Simulation summary

ZnGaAsO (space group No. 29); AK13; effective mass of electrons: 0.16 m_e
GeSi8C (space group No. 160), +0.5% biaxial strain in the (10-10) plane; hybrid DFT (HSE06); strain energy: 0.629 meV per atom; mean in-plane stress (negative in compression): 1.114 GPa
P6/mmm YbSi2(11-20) on P63/mmc Ti3AlC2(0001); r2SCAN+rVV10; work of separation: 3.25 J m⁻²; closest atomic contact across the interface: 2.48 angstrom; Φ(YbSi2) − Φ(Ti3AlC2): -0.83 eV
Sr3Cr2O8 (space group R-3m), on the r2SCAN+U structure; r2SCAN+U with independent particles and HSE06's gap, where absorption reaches 1 per μm (remark: by direct transitions alone, 0.05 eV above the indirect gap); theoretical optical bandgap: 2.34 eV
Dy3Se4 (space group I-43d); DFT (r2SCAN); plasma frequency: 2.58 eV; vF,rms: 2.99 ×10⁵ m/s; ρ0λ product: 23.1 ×10⁻¹⁶ Ω m²
Pnma BaH2(100) on P63/mmc MoSe2(0001); r2SCAN+rVV10 with HSE06 band edges; VBO (BaH2 − MoSe2): -0.413 eV; CBO (BaH2 − MoSe2): 2.07 eV
Au3Sn (space group No. 225); hybrid DFT (HSE06) (remark: doubtful); mean Fermi speed: 12.14 10⁵ m/s
SrRhCu (space group No. 74); DFT (r2SCAN); per-atom electron population of the occupied Rh(4d) states: 8.8; EF-referenced center of mass of the occupied Rh 4d partial DOS: -1.91 eV; per-atom electron population of the occupied Cu(3d) states: 9.8; EF-referenced center of mass of the occupied Cu 3d partial DOS: -2.96 eV
Y2ScZn2 (space group P4/mbm); DFT (r2SCAN); principal component of the electric field gradient at the zinc site: 5.93 ×10²¹ V/m²; electric field gradient asymmetry η at the zinc nucleus: 0.22; Zn NQCC (absolute value): 17.5 MHz; highest Zn NQR frequency: 5.20 MHz
Ca2GaNbO6 (space group No. 12); DFT (r2SCAN); per-atom electron population of the occupied Ga(4s) states: 0.5; centroid of the occupied Ga 4s PDOS (E_VBM = 0): -5.90 eV; per-atom electron population of the occupied Ga(4p) states: 0.7; centroid of the occupied Ga 4p PDOS (E_VBM = 0): -3.77 eV; per-atom electron population of the occupied Nb(4d) states: 2.6; centroid of the occupied Nb 4d PDOS (E_VBM = 0): -3.51 eV
crystalline Hf3YN4/a-Al2O3 interface; r2SCAN with HSE06 band edges (remark: a learned potential made the glass; doubtful); φBp: 2.876 eV
RhCoAl2 (space group No. 225), iron substituting for cobalt, 1 in 8; AM05; density of electronic states g(E) within roughly 0.4 eV on either side of the Fermi level: 0.353 states/eV per atom
Zr5Au4In (space group P4/mmm); DFT (r2SCAN); L* value: 74; redness (a*): 3; CIELAB b*: 6; CIE 1976 a,b chroma: 7
L12 ZrRh3; BEEF-vdW; elastic modulus C33: 300 GPa; elastic modulus C44: 136 GPa; elastic modulus C66: 136 GPa
Sc2HfFe (space group No. 63); DFT (r2SCAN); Néel temperature: 528 K; MFA critical temperature Tc: 681 K; magnon band width: 241 meV; magnon velocity (minimum): 43 km s⁻¹
YScCSe (space group No. 164); DFT (r2SCAN); wavelength of the reflectance dip: 400 nm; R_min at the reflectivity dip: 27 %